Q: What does r²SCAN give for the hafnium nitride Hf6N5 (space group C2/m)?
A: The absorptive part of the interband relative permittivity at 0.5 eV is 57, the absorptive part of the interband relative permittivity at 0.75 eV is 45, the absorptive part of the interband relative permittivity at 1 eV is 36, the absorptive part of the interband relative permittivity at 1.25 eV is 37, the absorptive part of the interband relative permittivity at 1.5 eV is 35 and the absorptive part of the interband relative permittivity at 2 eV is 26.

Task: estimate the GGA-PBEsol result for AlB2-type niobium diboride.
Answer: Debye temperature Θ_D from the average sound velocity 889.4 K
When NbB2 (P6/mmm) is measured, the Debye temperature is 606 K (calorimetric, low temperature, acoustic modes only convention, low-temperature heat capacity).

Task: estimate the r²SCAN result for the Gd-Tc-Ga compound Gd2TcGa6 (space group Fm-3m).
Answer: unscreened Drude plasma energy 4.13 eV, lowest plasmon energy 14.54 eV, solar absorptance of an opaque sample 49 %, daylight transmission at 10 nm thickness 23 % and average interband ε₂ between 800 and 2500 nm 22

Q: What does r²SCAN give for AuAsO4 (space group I-4)?
A: The G_VRH is 35.81 GPa, the isotropic Young's modulus in the Voigt–Reuss–Hill (VRH) scheme is 88.97 GPa, the elastic tensor component C11 is 188.8 GPa, the elastic tensor component C12 is -33.96 GPa, the elastic tensor component C13 is 43.09 GPa and the elastic tensor component C33 is 60.69 GPa.

Q: What does HSE06 with spin–orbit coupling give for p-type transport in calcium scandium telluride CaSc2Te4 (space group P2/m)?
A: The peak τ-scaled power factor σS²/τ at room temperature is 3.2 ×10¹⁰ W/(m K² s), the peak τ-scaled power factor σS²/τ at 600 K is 10 ×10¹⁰ W/(m K² s) and the peak τ-scaled power factor σS²/τ at 900 K is 19 ×10¹⁰ W/(m K² s).

Q: What does GGA-PBEsol give for the Pt-Rh compound PtRh (space group Pmmn) (remark: without LO-TO splitting)?
A: The highest phonon wavenumber at q = 0 (without LO–TO splitting) is 222 cm⁻¹.

Task: estimate the r2SCAN+rVV10 result for the strontium calcium tin telluride SrCa2Sn3Te6 (space group C2/m).
Answer: E_hull 58 meV/atom, E_coh 3.72 eV atom⁻¹, crystal density 5.37 g/cm^3 and formation energy with SOC -1.053 eV atom⁻¹

Q: What does G0W0 with the Bethe-Salpeter equation (from r2SCAN) give for Sc2Ti2O7 (space group C2/m) (remark: estimated for the indirect exciton, with the direct one at 4.76 eV)?
A: The theoretical G0W0+BSE optical gap is 4.65 eV.

Q: What does r²SCAN give for the Mn-Au-Ga compound MnAu8Ga2 (space group C2/m)?
A: The average volume of manganese atoms by Bader partitioning is 11.1 Å³, the average volume of gold atoms by Bader partitioning is 19.1 Å³ and the average volume of gallium atoms by Bader partitioning is 12.5 Å³.

Q: What does r2SCAN+rVV10 give for the rubidium yttrium neptunium selenide Rb2Y2NpSe6 (space group C2/m)?
A: The m_e* along a is 3.5 m_e and the electron effective mass along the b axis is 4.9 m_e.

Task: estimate the r2SCAN+U result for a neutral vacant Ca site (Va_{Ca}) in calcium vanadium oxide CaV4O10 (space group Pmm2) (Ca-rich growth conditions).
Answer: ΔE_f 6.14 eV

Q: What does r2SCAN+U give for the manganese zirconium tin oxide Mn2ZrSnO6 (space group R3)?
A: The abs(m_spin) on Mn (SOC) is 4.17 Bohr magnetons.

Task: estimate the r2SCAN+rVV10 result for the titanium molybdenum rhenium selenide TiMoReSe6 (space group Cm) ((010) plane strained biaxially by -2.4%).
Answer: theoretical band-gap energy 0.00 eV

Q: What does r2SCAN+rVV10 give for ordered Rb1.5K0.5UTe3 (space group C2/m)?
A: The ΔE to next VB (same spin) is 0.29 eV.

Q: What does HSE06 with spin–orbit coupling give for p-type transport in gold monochloride (space group I41/amd)?
A: The Seebeck coefficient at room temperature and a carrier concentration of 1e+18 cm⁻³ is 425 μV K⁻¹, the Seebeck coefficient at room temperature and a carrier concentration of 1e+19 cm⁻³ is 235 μV K⁻¹, the Seebeck coefficient at room temperature and a carrier concentration of 1e+20 cm⁻³ is 90 μV K⁻¹ and the Seebeck coefficient at room temperature and a carrier concentration of 1e+21 cm⁻³ is 35 μV K⁻¹.

Task: estimate the r2SCAN+rVV10 result for RuOBrCl (space group Imm2).
Answer: E_hull 3 meV/atom, E_coh 3.93 eV atom⁻¹ and crystal density 4.98 g/cm^3

Q: What does r²SCAN give for CsNa2Be6B5O15 (space group C2)?
A: The crystal density is 2.70 g/cm^3, the energy above the lowest-energy combination of other phases is 7 meV/atom and the E_coh is 6.13 eV atom⁻¹.

Task: estimate the r²SCAN result for the molybdenum iron boride Mo4FeB3 (space group I4/mcm).
Answer: ρλ along the worst axis 18.5 ×10⁻¹⁶ Ω m²

Task: estimate the r2SCAN+rVV10 result for GaCuTeSe (space group R3m).
Answer: arithmetic mean of the phonon frequencies 137 cm⁻¹, T_D derived from the average phonon frequency 262 K, E_ZPE 25.4 meV/atom and specific heat at constant volume at 298 K 0.281 J g⁻¹ K⁻¹

Q: What does r²SCAN give for a neutral C vacancy (next to 3 Si and 1 W) in WTiSi3C5 (space group P3m1) (40-atom cell)?
A: The mean outward relaxation of the nearest neighbours around the defect is -0.133 angstrom and the largest host-atom relaxation distance is 0.368 angstrom.

Task: estimate the r²SCAN result for the cesium copper fluoride Cs4Cu3F10 (space group C2).
Answer: second-order elastic constant C44 13.2 GPa, second-order elastic constant C55 18.1 GPa, second-order elastic constant C66 12.1 GPa, second-order elastic constant C15 0.6 GPa, second-order elastic constant C25 2.5 GPa and second-order elastic constant C35 7.5 GPa

Q: What does r2SCAN with HSE06 band edges give for a Tm atom occupying a Ga lattice site in α-gallia (space group R-3c, #167) (under the most favorable growth conditions for the defect)?
A: The formation energy at the VBM for charge state +1 is 0.81 eV and the formation energy at the VBM for charge state 0 is 1.58 eV.

Q: What does r²SCAN give for the Li-Hf-Pd compound Li2HfPd2 (space group I4/mmm)?
A: The d_NN(Li–Li) is 2.72 angstrom and the closest Hf–Pd contact distance is 2.77 angstrom.

Q: What does r2SCAN+rVV10 with HSE06 band edges give for Mo0.5W0.5Te2 on ZrS2 (remark: unreliable, as it has next to no gap; this method failed a lab check: barrier for holes)?
A: The hole barrier from ZrS2 into Mo0.5W0.5Te2 is -1.870 eV.

Q: What does BEEF-vdW give for the niobium aluminum carbide Nb2AlC (space group Cm)?
A: The cell volume per atom is 14.6 Å³/atom.

Q: What does r²SCAN give for the calcium germanide Ca2Ge3 (space group Cmcm)?
A: The calcium 3d density of states at the Fermi energy per eV per calcium atom is 0.25, the germanium 4s density of states at the Fermi energy per eV per germanium atom is 0.072 and the germanium 4p density of states at the Fermi energy per eV per germanium atom is 0.30.

Task: estimate the r2SCAN+rVV10 result for cubic TiRu(110) grown on cubic InP(110).
Answer: shortest distance across the interface 2.49 angstrom and interface dipole (ID) 0.58 eV

Q: What does r2SCAN+rVV10 give for C6H14N4 (space group C2/c)?
A: The 2p orbital population per C atom (occupied states) is 2.9, the centroid of the occupied C 2p PDOS (E_VBM = 0) is -6.52 eV, the 1s orbital population per H atom (occupied states) is 0.7, the centroid of the occupied H 1s PDOS (E_VBM = 0) is -6.43 eV, the 2p orbital population per N atom (occupied states) is 3.2 and the centroid of the occupied N 2p PDOS (E_VBM = 0) is -4.80 eV.

Task: estimate the r²SCAN result for NpCu2Sb2O4Se2 (space group C2/m).
Answer: net magnetization 0.19 T

Task: estimate the r²SCAN result for the lanthanum aluminum oxide La9Al3O2 (space group P-3m1).
Answer: cell volume per atom 27.6 Å³/atom

Task: estimate the r²SCAN result for the (001) surface of GaRuO4 (space group P21/c) (ending in 2 O over GaRu, from the bulk band edges).
Answer: surface IP 6.55 eV

Q: What does r2SCAN+rVV10 give for Y3Te2Se (space group C2/m)?
A: The yttrium 4d density of states at the Fermi energy per eV per yttrium atom is 0.65, the tellurium 5s density of states at the Fermi energy per eV per tellurium atom is 0.007, the tellurium 5p density of states at the Fermi energy per eV per tellurium atom is 0.059 and the selenium 4p density of states at the Fermi energy per eV per selenium atom is 0.031.